MnIrGa (I4mm, No. 107); DFT (PBEsol) (remark: not the ground state); unit-cell volume: 77.63 Å³; number of formula units Z: 2; volume per atom: 12.94 Å³